DFT results

r²SCAN run on Sb3 Sc3 Zr2 (P6_3/mcm, hexagonal) finished: bulk modulus = 93 GPa
r2SCAN+rVV10 run on SrPd2 (111) deposited on Ca2SnO4 (010) finished: shortest distance across = 2.28 Å, interface dipole = -1.75 eV
r2SCAN+rVV10 run on (Ta2O5)0.79(Ga2O3)0.21 glass (remark: a learned potential made the glass) finished: density = 7.133 g/cm³, Young's modulus = 90.6 GPa, mean coordination of the cations = 5.48, mean bond length = 1.954 Å, formation energy = -2.85 eV/atom
r²SCAN run on Ag2 C4 N4 S4 Zn1 (C2/c, monoclinic) finished: energy above hull = 253 meV/atom, cohesive energy = 4.49 eV/atom, density = 2.81 g/cm³